First-principles data

According to Boltzmann equation in r²SCAN+U, NaPb$_2$Mg$_2$V$_3$O$_{12}$ (space group I4$_1$/acd) (temperature: 300) has a mean relative phonon linewidth at room temperature (r2SCAN+U) of 4.7 % and a relative coherence contribution to the lattice thermal conductivity at room temperature (r2SCAN+U) of 59 %.